Calculated properties

## CuAgK$_{2}$Te$_{2}$ in #187
PBEsol results
unit cell volume: 177.7 Å³
number of formula units Z: 1

## matlockite-type calcium fluorobromide
PBE results
unit cell volume (6 atoms): 138.1 Å³
volume per atom: 23.01 Å³